DFT results

Calculations on NbMo2Pt2Ge6 (Cm) with PET-OMat-S (machine-learned potential) yield a Voigt–Reuss–Hill shear modulus of 45.81 GPa, a Young's modulus E in the Hill approximation of 123.8 GPa, a Poisson's ratio (Hill) of 0.351, a longitudinal sound speed in the polycrystalline material of 4.387 km s⁻¹, a transverse wave speed c_T in a polycrystalline solid of 2.102 km s⁻¹ and a Debye temperature derived from elastic moduli of 278.3 K.

Calculations on K3MgCdBiO6 (C2) with PET-OMat-S (machine-learned potential) yield a Voigt–Reuss–Hill shear modulus of 40.84 GPa, a Young's modulus E in the Hill approximation of 103.6 GPa, a Poisson's ratio (Hill) of 0.269, a longitudinal sound speed in the polycrystalline material of 5.024 km s⁻¹, a transverse wave speed c_T in a polycrystalline solid of 2.826 km s⁻¹ and a Debye temperature derived from elastic moduli of 378.5 K.